Simulation summary

r2SCAN, with independent particles predicts that fcc Ca in Fm-3m has a k_film(193 nm) of 1.25, an index of refraction of the film at 193 nm of 0.45 and a thickness for OD 3 at 193 nm of 95 nm.

r2SCAN, with independent particles predicts that Ir2Os2LaSrSi4 in P-4m2 has a k_film(193 nm) of 1.94, an index of refraction of the film at 193 nm of 1.99 and a thickness for OD 3 at 193 nm of 54 nm.

r2SCAN with the gap of HSE06, with independent particles predicts that perovskite LuLaO3 has a k_film(193 nm) of 0.05 and an index of refraction of the film at 193 nm of 2.64.

r2SCAN, with independent particles predicts that Bi2GaIn in I-42d has a k_film(193 nm) of 1.97, an index of refraction of the film at 193 nm of 0.74 and a thickness for OD 3 at 193 nm of 58 nm.

r2SCAN+U with the gap of HSE06, with independent particles predicts that Li2Mn3B3O9 in P1 has a k_film(193 nm) of 0.24 and an index of refraction of the film at 193 nm of 1.90.

r2SCAN+U with the gap of HSE06, with independent particles predicts that ZnNiGeO4 in P4122 has a k_film(193 nm) of 0.42 and an index of refraction of the film at 193 nm of 2.23.

r2SCAN, with independent particles predicts that InAuDy in P-62m has a k_film(193 nm) of 1.80 and an index of refraction of the film at 193 nm of 1.27.

r2SCAN, with independent particles gives InPd4Mn2Sb in R-3m a k_film(193 nm) of 1.65, an index of refraction of the film at 193 nm of 1.71 and a thickness for OD 3 at 193 nm of 65 nm.